Computed values

With PET-OMat-S (machine-learned potential), we obtain for Al2YInN4 (P-42m) a unit cell volume of 109.2 Å³, a number of atoms in the cell of 8 and a volume per atom of 13.66 Å³.